With r²SCAN+rVV10, we obtain for the 121Sb Mössbauer resonance in LaRb₃Sb₂Te₆ (space group C2/m, No. 12) a Sb Mössbauer shift δ (w.r.t. InSb) of -7.27 mm/s, an electric quadrupole interaction parameter eQV_zz for antimony of 0.80 mm/s, a main component V_zz of the EFG tensor at Sb of -1.83 ×10²¹ V/m² and a (V_xx − V_yy)/V_zz at the Sb site of 0.04. Calculations on Pd₂ZrMg₂ (space group Cmmm, No. 65) with DFT-r2SCAN yield a V/N of 19.0 Å^3/atom. With DFT-HSE06, we obtain for an oxygen vacancy defect next to an oxygen vacancy defect in wurtzite BeO (space group P6₃mc, No. 186) (remark: v_O–v_O(+4) may not be converged; shallow levels aren't counted) an upper limit of the stable charge-state range of 4 e. Calculations on AlGaZn₂Ba (space group I4mm, No. 107) with DFT-r2SCAN (remark: metallic, and in good metals electrons carry most of the heat) yield a bulk modulus divided by modulus of rigidity of 1.56, a longitudinal elastic wave velocity (v_l) of 4.25 km s⁻¹, a v_t of 2.50 km s⁻¹, an average sound velocity of 2.77 km s⁻¹, a characteristic Debye temperature Θ of 293 K and a lower limit of lattice thermal conductivity of 0.65 W m-1 K-1. With DFT-r2SCAN, we obtain for tetradymite (Bi₂Te₂S) (space group R3̄m, No. 166) an optical dielectric constant calculated with r2SCAN of 20.85. With r²SCAN+rVV10, we obtain for C₁₃H₁₅ClN₂O (space group P2₁, No. 4) a m_h* (∥ b) of 4.7 m_e and a hole effective mass at 2 degrees from the crystallographic a direction of 23 m_e. Calculations on the (101) surface of V₇Ge (space group I4/mmm, No. 139) (outermost layer V, subsurface V, V, V, V, V and V) with DFT-r2SCAN yield a work function φ of 3.83 eV. Calculations on conduction electrons in Ta₄Li₂O₁₁ (space group R3̄c, No. 167) with HSE06 + SOC yield a maximum PF/τ at room temperature of 16 ×10¹⁰ W/(m K² s), a maximum PF/τ at 600 K of 23 ×10¹⁰ W/(m K² s) and a maximum PF/τ at 900 K of 24 ×10¹⁰ W/(m K² s). Calculations on CuYBaTe₂S (space group Cmcm, No. 63) with r²SCAN+rVV10 yield a 11 component of the elastic stiffness tensor in Voigt notation of 91.0 GPa, a 12 component of the elastic stiffness tensor in Voigt notation of 33.4 GPa, a 13 component of the elastic stiffness tensor in Voigt notation of 23.2 GPa, a 22 component of the elastic stiffness tensor in Voigt notation of 76.3 GPa, a 23 component of the elastic stiffness tensor in Voigt notation of 34.3 GPa and a 33 component of the elastic stiffness tensor in Voigt notation of 114 GPa. Calculations on Co3Ge (space group Pm-3m) with DFT-r2SCAN yield a L* (CIELAB colour) of 79, a CIELAB a* of 2, a CIELAB b* of -2 and a chroma (C*_ab) of 3. Calculations on ZnCdSi₂As₄ (space group I4̄, No. 82) with a fit to the RPA's screening (on r²SCAN's bands) yield a range-separation parameter μ of 1.21 Å⁻¹. With DFT-r2SCAN, we obtain for CoTi₄P (space group I422, No. 97) a mass density of 5.362 g/cc, a mean nearest-neighbor separation of 2.525 angstrom, an a of 5.913 angstrom, a cell length c of 4.984 angstrom and a ⟨d⟩ from the Ti site to its 15 NNs of 2.919 angstrom. Calculations on a sodium-for-calcium substitution in fluorite CaF₂ with r²SCAN with HSE06 band edges (remark: further charges may be stable) yield a (-1/0) CTL above the VBM of 2.61 eV and a (-1/0) CTL below the CBM of 6.84 eV. Calculations on Al₄Tl₈Si₂Te₃Se₁₁ (space group P1, No. 1) with r²SCAN+rVV10 yield a bulk modulus K of 21 GPa. Calculations on ScSnN (space group P-6m2) with LDA (VWN) yield a calculated band gap of 0.00 eV. With DFT-r2SCAN, we obtain for the (101̄1) surface of ZnDyPO (space group R3̄m, No. 166) (outermost layer Zn, subsurface P and O) (remark: 4f levels left out) an unoccupied surface-state position below the conduction band edge of 1.05 eV and an isotropic surface stress f (tensile positive) of 0.3 N/m. With DFT-r2SCAN, we obtain for Sr3Au4Zn4 (space group Immm) an Au 5d electron count per atom (filled states) of 9.8, a centre of gravity of the occupied Au 5d states with respect to the Fermi energy of -4.82 eV, a Zn 3d electron count per atom (filled states) of 10 and a centre of gravity of the occupied Zn 3d states with respect to the Fermi energy of -7.53 eV. Calculations on C₄H₁₀CuN₁₂ (space group P2₁/c, No. 14) with r²SCAN+rVV10 yield a Cu 3d electron count per atom (filled states) of 9.3, an occupied Cu 3d band center relative to the valence band maximum of -2.43 eV, a C 2p electron count per atom (filled states) of 2.6, an occupied C 2p band center relative to the valence band maximum of -5.81 eV, a N 2p electron count per atom (filled states) of 3.4 and an occupied N 2p band center relative to the valence band maximum of -5.01 eV. With DFT-r2SCAN, we obtain for MoAgNaO₄ (space group Pnma, No. 62) a bulk modulus divided by modulus of rigidity of 2.54, a longitudinal elastic wave velocity (v_l) of 4.03 km s⁻¹, a v_t of 2.05 km s⁻¹, an average sound velocity of 2.29 km s⁻¹, a characteristic Debye temperature Θ of 280 K and a lower limit of lattice thermal conductivity of 0.76 W m-1 K-1. Calculations on Mn₅Mg₇O₁₂ (space group P3m1, No. 156) with r²SCAN+U and HSE06 yield a largest thickness-shear coupling k² of 0.0 %, a thin-film piezo coefficient e31f (max.) of 0.00 C m⁻² and a largest energy harvesting figure of merit e_31,f²/ε of 0 GPa. With DFT-PBEsol, we obtain for Zr₂Ge (space group I4/mcm, No. 140) a calculated band gap of 0.00 eV. With DFT-r2SCAN, we obtain for Sn₃PdRu₂Mg₃ (space group P6̄2m, No. 189) an ε′(633 nm) of 0.88 and an optical dielectric constant (imaginary part, 633 nm) of 15. With DFT-r2SCAN, we obtain for AgFeCr4Se8 (space group F-43m) a site-projected magnetic moment of Ag of -0.06 Bohr magnetons, a site-projected magnetic moment of Fe of -3.58 Bohr magnetons and a site-projected magnetic moment of Cr of 2.88 Bohr magnetons. With DFT-HSE06, we obtain for MnFe2Se4 (space group C2/m) a calculated band gap of 0.65 eV.